Task: estimate the DFT (r2SCAN) result for TaMoCN in Pmm2.
Answer: V/N 10.6 Å^3/atom

Q: What does r²SCAN+rVV10 give for ordered Hg₀.₅Cd₀.₅S in Pna2₁ (at 300 K)?
A: The frequency at 50% cumulative lattice thermal conductivity is 34 1/cm and the frequency at 90% cumulative lattice thermal conductivity is 103 1/cm.